First-principles data

We ran r2SCAN with HSE06 band edges on a Sb(Ge) center in CdGeAsP [Cc, #9] (under the most favorable growth conditions for the defect) and found that its defect formation energy at the valence band maximum (q = +1) is 0.31 eV and its defect formation energy at the valence band maximum (q = 0) is 1.33 eV.
When a Si(Al) center in rhombohedral perovskite BiAlO₃ (under the most favorable growth conditions for the defect) is calculated with r2SCAN with HSE06 band edges (remark: further charges may be stable), the defect formation energy at the valence band maximum (q = 0) is 3.50 eV.
When an Oᵢ center in La₂Zr₂O₇ pyrochlore (under the most favorable growth conditions for the defect) is calculated with r2SCAN with HSE06 band edges, the defect formation energy at the valence band maximum (q = +2) is 2.68 eV, the defect formation energy at the valence band maximum (q = +1) is 2.46 eV, the defect formation energy at the valence band maximum (q = 0) is 2.41 eV and the defect formation energy at the valence band maximum (q = -2) is 4.89 eV.
When a Sn(Sb) center in kermesite (Sb₂OS₂) (Wyckoff position 2i (0.33, 0.85, 0.59), at the chemical potential limit that most favours the defect) is calculated with r2SCAN+rVV10 with HSE06 band edges (remark: further charges may be stable), the defect formation energy at the valence band maximum (q = +1) is 0.45 eV and the defect formation energy at the valence band maximum (q = -1) is 1.97 eV.
We ran r2SCAN with HSE06 band edges on Mg on Cu's site in AgCu3O2 [R-3m] (in the growth that favours it most) (remark: further charges may be stable) and found that its defect formation energy at the valence band maximum (q = +1) is 1.54 eV and its defect formation energy at the valence band maximum (q = 0) is 3.34 eV.
We ran r2SCAN+rVV10 with HSE06 band edges on a Va(Bi) center in calcium bismuth fluoride (Ca₂BiF) [P2₁/c, #14] (under the most favorable growth conditions for the defect) and found that its defect formation energy at the valence band maximum (q = +3) is 0.43 eV, its defect formation energy at the valence band maximum (q = +2) is 0.21 eV, its defect formation energy at the valence band maximum (q = +1) is 0.66 eV, its defect formation energy at the valence band maximum (q = 0) is 1.95 eV and its defect formation energy at the valence band maximum (q = -1) is 3.60 eV.
We ran r2SCAN with HSE06 band edges on a C(O) center in SiP₂O₇ [P6₃/m, #176] (Wyckoff position 12i (0.06, 0.33, 0.09), at the chemical potential limit that most favours the defect) and found that its defect formation energy at the valence band maximum (q = -1) is 9.31 eV and its defect formation energy at the valence band maximum (q = -2) is 13.69 eV.
We ran r2SCAN with HSE06 band edges on a Va(Sn) center in terbium copper tin sulfide (Tb₃CuSnS₇) [P6₃, #173] (under the most favorable growth conditions for the defect) and found that its defect formation energy at the valence band maximum (q = +2) is 1.49 eV, its defect formation energy at the valence band maximum (q = 0) is 3.00 eV, its defect formation energy at the valence band maximum (q = -2) is 5.54 eV and its defect formation energy at the valence band maximum (q = -4) is 9.04 eV.
We ran r2SCAN with HSE06 band edges on Dy on Ca's site in Ca2Mg2GeSi [P4mm] (site 1a at 0 0 0, in the growth that favours it most) and found that its defect formation energy at the valence band maximum (q = +1) is 0.32 eV and its defect formation energy at the valence band maximum (q = 0) is 0.81 eV.
We ran r2SCAN with HSE06 band edges on Si on Ge's site in Be2GeSiAs4 [I-4] (in the growth that favours it most) and found that its defect formation energy at the valence band maximum (q = 0) is 0.01 eV.
When a Zn(Ga) center in barium gallium fluoride (BaGaF₅) [P2₁2₁2₁, #19] (under the most favorable growth conditions for the defect) is calculated with r2SCAN with HSE06 band edges (remark: further charges may be stable; Its formation energy is below zero at every Fermi level, so either the crystal takes up this defect in bulk, or a competing phase that would limit it isn't listed), the defect formation energy at the valence band maximum (q = 0) is -0.21 eV and the defect formation energy at the valence band maximum (q = -1) is 3.41 eV.
We ran r2SCAN+rVV10 with HSE06 band edges on a C(O) center in epsilon-MoO₃ (defect on 2e at 0.23, 0.25, 0.45, at the chemical potentials of the phases the host would decompose to) and found that its defect formation energy at the valence band maximum (q = +1) is 3.32 eV.